Computed values

RhO<sub>2</sub>H (C2/m) | r2SCAN meta-GGA | density 6.16 g/cm³ | cohesive energy 4.33 eV/atom
CaCoH6LiO6 (#163) | r2SCAN+rVV10 | density 2.90 g/cm³ | energy above competing phases 28 meV/atom | cohesive energy 4.22 eV/atom